formula  space group  case  theory  p-type Seebeck coefficient S (10¹⁹ cm⁻³, 600 K, AMSET) [uV/K]  (S²σ)_max for hole doping (AMSET, T = 600 K) [μW/(cm K²)]  doping-optimised p-type AMSET power factor along the most favourable axis at 600 K [μW/(cm K²)]  p-type power factor anisotropy at 600 K (AMSET, best-axis peak over worst-axis value at the same doping)  peak p-type ZT at 600 K with an assumed lattice thermal conductivity
orthorhombic Mg3CdSb8  C222, No. 21  temperature: 600, bands: hse06, carriers: holes, doping: 19  AMSET without the carriers' screening of phonons (r2SCAN's bands fitted to HSE06's, with spin-orbit coupling)  455  41.1  47.7  1.5  1.37